DFT-r2SCAN run on ThLi₂P₂ [P3̄m1] finished: V_zz(Li) = -0.007 ×10²¹ V/m², electric field gradient asymmetry η at the lithium nucleus = 0.00, Li quadrupolar coupling constant C_Q (absolute value) = 0.0067 MHz, highest zero-field quadrupole resonance frequency of the Li nuclei = 0.0034 MHz, V_zz(Th) = 8.86 ×10²¹ V/m², electric field gradient asymmetry η at the thorium nucleus = 0.00
DFT-r2SCAN run on FeRh4Cu [P4/mmm] finished: V_zz(Fe) = -2.65 ×10²¹ V/m², electric field gradient asymmetry η at the iron nucleus = 0.00, V_zz(Cu) = 0.41 ×10²¹ V/m², electric field gradient asymmetry η at the copper nucleus = 0.00, Cu quadrupolar coupling constant C_Q (absolute value) = 2.20 MHz, highest zero-field quadrupole resonance frequency of the Cu nuclei = 1.10 MHz
r2SCAN+rVV10 run on LuCsS₂ [P6₃/mmc] finished: V_zz(Cs) = -19.8 ×10²¹ V/m², electric field gradient asymmetry η at the cesium nucleus = 0.00, Cs quadrupolar coupling constant C_Q (absolute value) = 1.64 MHz, highest zero-field quadrupole resonance frequency of the Cs nuclei = 0.352 MHz, V_zz(Lu) = 4.74 ×10²¹ V/m², electric field gradient asymmetry η at the lutetium nucleus = 0.00
DFT-r2SCAN run on YMg4Co [Pmma] finished: V_zz(Y) = 4.93 ×10²¹ V/m², electric field gradient asymmetry η at the yttrium nucleus = 0.17, V_zz(Co) = 6.42 ×10²¹ V/m², electric field gradient asymmetry η at the cobalt nucleus = 0.68, Co quadrupolar coupling constant C_Q (absolute value) = 65.2 MHz, highest zero-field quadrupole resonance frequency of the Co nuclei = 13.3 MHz
r2SCAN+rVV10 run on C₇H₆BNO₂ [P2₁/c] finished: V_zz(B) = 3.02 ×10²¹ V/m², electric field gradient asymmetry η at the boron nucleus = 0.36, B quadrupolar coupling constant C_Q (absolute value) = 2.97 MHz, highest zero-field quadrupole resonance frequency of the B nuclei = 1.51 MHz, V_zz(N) = -6.87 ×10²¹ V/m², electric field gradient asymmetry η at the nitrogen nucleus = 0.24
DFT-r2SCAN run on FeI₃O₉ [P6₃] finished: V_zz(Fe) = 0.44 ×10²¹ V/m², electric field gradient asymmetry η at the iron nucleus = 0.00, V_zz(I) = -55.0 ×10²¹ V/m², electric field gradient asymmetry η at the iodine nucleus = 0.23, I quadrupolar coupling constant C_Q (absolute value) = 915 MHz, highest zero-field quadrupole resonance frequency of the I nuclei = 272 MHz
r2SCAN+rVV10 run on TaFrBr₆ [C2/c] finished: V_zz(Fr) = -1.34 ×10²¹ V/m², electric field gradient asymmetry η at the francium nucleus = 0.11, V_zz(Ta) = -1.54 ×10²¹ V/m², electric field gradient asymmetry η at the tantalum nucleus = 0.66, Ta quadrupolar coupling constant C_Q (absolute value) = 118 MHz, highest zero-field quadrupole resonance frequency of the Ta nuclei = 24.1 MHz
DFT-r2SCAN run on Co₉GdSi₄ [I4/mcm] finished: V_zz(Gd) = 5.38 ×10²¹ V/m², electric field gradient asymmetry η at the gadolinium nucleus = 0.00, Gd quadrupolar coupling constant C_Q (absolute value) = 165 MHz, highest zero-field quadrupole resonance frequency of the Gd nuclei = 82.7 MHz, V_zz(Si) = -2.01 ×10²¹ V/m², electric field gradient asymmetry η at the silicon nucleus = 0.65
DFT-r2SCAN run on NbMgO₃F [C2/m] finished: V_zz(Mg) = -0.85 ×10²¹ V/m², electric field gradient asymmetry η at the magnesium nucleus = 0.07, Mg quadrupolar coupling constant C_Q (absolute value) = 4.10 MHz, highest zero-field quadrupole resonance frequency of the Mg nuclei = 1.23 MHz, V_zz(Nb) = 4.96 ×10²¹ V/m², electric field gradient asymmetry η at the niobium nucleus = 0.67
DFT-r2SCAN run on ZnPd₃Ni [C2/c] finished: V_zz(Ni) = 2.11 ×10²¹ V/m², electric field gradient asymmetry η at the nickel nucleus = 0.60, Ni quadrupolar coupling constant C_Q (absolute value) = 8.26 MHz, highest zero-field quadrupole resonance frequency of the Ni nuclei = 4.37 MHz, V_zz(Zn) = -1.73 ×10²¹ V/m², electric field gradient asymmetry η at the zinc nucleus = 0.31
r2SCAN+rVV10 run on HfTlKCl₆ [P3̄1c] finished: V_zz(K) = 1.06 ×10²¹ V/m², electric field gradient asymmetry η at the potassium nucleus = 0.00, K quadrupolar coupling constant C_Q (absolute value) = 1.54 MHz, highest zero-field quadrupole resonance frequency of the K nuclei = 0.772 MHz, V_zz(Tl) = 4.98 ×10²¹ V/m², electric field gradient asymmetry η at the thallium nucleus = 0.00
DFT-r2SCAN run on Ag3Zn2Al2 [P-1] finished: V_zz(Zn) = -1.74 ×10²¹ V/m², electric field gradient asymmetry η at the zinc nucleus = 0.91, Zn quadrupolar coupling constant C_Q (absolute value) = 5.12 MHz, highest zero-field quadrupole resonance frequency of the Zn nuclei = 1.38 MHz, V_zz(Al) = -1.42 ×10²¹ V/m², electric field gradient asymmetry η at the aluminum nucleus = 0.55